Calculated properties

L12 Fe3Ga, temperature: 600 K / r²SCAN / force from third-order IFCs as % of that from second-order IFCs at classical thermal displacements: 19 / four-phonon percentage of the total scattering rate of heat-carrying phonons: 16 / coherences' conductivity κ_C as a percentage of total lattice thermal conductivity: 5
CaFe2Si4O12 [C2] / r²SCAN+U / total magnetic moment per atom: 0.0 μB per atom
CdF2(110) deposited on Gd2O3(110) / r²SCAN+rVV10 with HSE06 band edges (remark: 4f levels left out) / valence band offset E_v(CdF2) − E_v(Gd2O3): -2.18 eV / conduction band offset E_c(CdF2) − E_c(Gd2O3): -2.35 eV
Ta3Be2 [P4/mbm] / r²SCAN / shear modulus of elasticity: 115 GPa / Poisson's ratio ν: 0.25 / crystal density: 13.2 g/cm3 / incompressibility K: 195 GPa / universal anisotropic index: 0.32 / bulk/shear modulus ratio: 1.70 [expt.: density 13.27 g/cm³ (X-ray density)]
SrAu2Bi4 [Cmmm] / r²SCAN+rVV10 / second-order elastic constant C11: 67.1 GPa / second-order elastic constant C12: 41.6 GPa / second-order elastic constant C13: 52.6 GPa / second-order elastic constant C22: 62.3 GPa / second-order elastic constant C23: 38.6 GPa / second-order elastic constant C33: 75.5 GPa
hexagonal Y3MgAlS7 [P6_3, No. 173] / r²SCAN (remark: signs depend on the cell's orientation) / Pockels coefficient r33: 1.80 pm/V / Pockels coefficient r13: -1.23 pm/V / Pockels coefficient r51: -0.56 pm/V / Pockels coefficient r41: 0.00 pm/V
karrooite (magnesium dititanate), r2SCAN-optimized structure / LC-ωPBE / calculated smallest direct band-gap energy E_g,dir: 9.93 eV [expt.: band gap 3.4 eV (pseudobrookite)]
Rb2LaBiS4 [P2/m], at 1 GPa / HSE / longest Bi–neighbour distance in the first coordination sphere: 2.855 angstrom / relative change in volume ΔV/V_0: -2.325 %
LaPd3P2 [C2/m] / r²SCAN / bulk modulus K: 137 GPa
cubic FeRuIrSi [F-43m, No. 216], 193Ir Mössbauer spectrum / r²SCAN / iridium isomer shift referenced to metallic iridium: -0.46 mm/s / electric quadrupole splitting at the iridium nucleus: 0.00 mm/s
orthorhombic Ba2ScAlO5 [Imma, No. 74] / GGA-PBEsol / minimum optical phonon frequency ω_min at the Γ point (imaginary modes negative): 85.47 cm⁻¹ / average ε_∞: 4.166 / directionally averaged long-wavelength refractive index: 2.041
PbFCl-type CaBrF [P4/nmm] / r²SCAN+rVV10 / zz component of the Ca electric-field-gradient tensor in its principal axis system: 1.36 ×10²¹ V/m² / η_Q(Ca): 0.00 / magnitude of C_Q(Ca): 1.35 MHz / highest zero-field quadrupole resonance frequency of the Ca nuclei: 0.289 MHz / zz component of the Br electric-field-gradient tensor in its principal axis system: -6.36 ×10²¹ V/m² / η_Q(Br): 0.00
LiHfIrGe [F-43m] / DFT-LDA / volume per atom: 15 Å^3/atom
rhombohedral NaZn4As3 [R-3m, No. 166] / r²SCAN / Bader partial charge averaged over Na sites: 0.85 e / Bader partial charge averaged over Zn sites: 0.57 e / Bader partial charge averaged over As sites: -1.05 e
rhombohedral Ba2NiIr [R3m, No. 160] / r²SCAN+rVV10 / resistivity–mean free path product along the worst axis: 115 ×10⁻¹⁶ Ω m² / spin polarization P of the electric current: 48 %
LiFeBr2I2 [C2], +1.5% biaxial strain in the (001) plane / rSCAN / largest on-site spin moment: 3.717 μB
trigonal MgHg2ZnTe4 [P3m1, No. 156] / PET-OMat-S (machine-learned potential) / volume per atom: 34 Å^3/atom
Rb3La2YS6 [C2/m] / r²SCAN+rVV10 / valence-band separation E_v1 − E_v2: 0.00 eV
Zn0.375Cd0.625Se/Hg0.5Cd0.5S0.875Se0.125 on InP(001) / HSE06 + SOC / conduction band offset E_c(Hg0.5Cd0.5S0.875Se0.125) − E_c(Zn0.375Cd0.625Se): -0.708 eV / valence band offset E_v(Zn0.375Cd0.625Se) − E_v(Hg0.5Cd0.5S0.875Se0.125): 0.166 eV / calculated band gap of Zn0.375Cd0.625Se: 1.62 eV / calculated band gap of Hg0.5Cd0.5S0.875Se0.125: 1.08 eV
NpF4 [C2/c] / r²SCAN / conduction-band density-of-states effective mass: 17 m_0 / 300 K effective density of conduction-band states N_C: 1.7e+21 cm⁻³ / E(next same-spin CB) − E(lowest CB): 0.00 eV / valence-band density-of-states effective mass: 20 m_0 / hole effective density of states (Nv) at 300 K: 2.3e+21 cm⁻³ / spacing between the uppermost valence band and the next one of like spin: 0.02 eV
orthorhombic Sc6Ni5 [Immm, No. 71] / r²SCAN+DMFT at 600 K with a fixed double counting (remark: with mostly assumed scattering) / κ_e(600 K) from paramagnetic DMFT: 30.9 W/m-K
monoclinic CoNi2 [C2/m, No. 12] / r²SCAN / heat of formation: 0.0 eV per atom
trigonal TaMo2Te2Se4 [P3m1, No. 156] / r²SCAN+rVV10 / volume per atom: 23 Å^3/atom
cubic Sr3SnOSe4 [Pa-3, No. 205] / r²SCAN / volume per atom: 27 Å^3/atom